Calculated properties

Compound  Space group  Method  Result
Al1 Cl1 Se1  P3m1  HSE06+D3  unit-cell volume 80.00 Å³; number of atoms in the cell 3
Ta1 Te1 W1  P4/nmm  r²SCAN+rVV10  unit-cell volume 123.8 Å³; number of formula units Z 2
In1 Mg8  I4/mmm  r2SCAN meta-GGA  cell volume V 402.9 Å³; number of formula units Z 2; volume per atom 22.38 Å³
Ca1 S3 Sn2  P-3m1  r²SCAN+SOC  cell volume V (6 atoms) 146.6 Å³
Cs1 K1 Se1  F-43m  r²SCAN+D4  conventional cell volume 532.4 Å³; number of formula units Z 4; volume per atom 44.36 Å³
Li3AcAs2  P-3m1  HSE06 hybrid DFT  cell volume 122.0 Å³; number of atoms in the cell 6; volume per atom 20.34 Å³
Cs1 F1 H2 Sr1  P4/mmm  r²SCAN+D3(BJ)-ATM  unit cell volume 110.4 Å³; number of formula units Z 1; volume per atom 22.08 Å³
HfPd5  F-43m  SevenNet-0 (machine-learned potential)  unit cell volume (Z = 4) 396.4 Å³
Mo1 Se4 Ti1  P-6m2  PBE+D3(BJ)  volume of the conventional unit cell 121.8 Å³; number of formula units Z 1
Cd2 Cl9 Mn1 Tl3  P-3m1  r²SCAN+U+rVV10  conventional cell volume 396.4 Å³; number of formula units Z 1
Gd(NO3)3·6H2O  P-1  r²SCAN+rVV10  volume of the unit cell (62 atoms) 584.7 Å³
O5 W1 Zr1  I4mm  DFT (PBEsol)  conventional cell volume (14 atoms) 273.6 Å³
B6 Th1  Pm-3m  r2SCAN meta-GGA  conventional cell volume (Z = 1) 69.23 Å³; volume per atom 9.890 Å³
Cd1 Mg1 P2 Sr1  P21/m  r2SCAN meta-GGA  cell volume (Z = 2) 235.0 Å³
NbCu4  I4/m  DFT-LDA  unit-cell volume (10 atoms) 122.1 Å³
Al2 Pt2 Ta1 V1  P-4m2  HISS  cell volume V 103.6 Å³; number of atoms in the cell 6